Calculated properties

the bands' velocities (r²SCAN, with PBEsol's spin-orbit correction) gives TaMo (space group Cmmm) a Drude plasma energy at the r2SCAN level, with any correction for the spin-orbit interaction of 7.75 eV.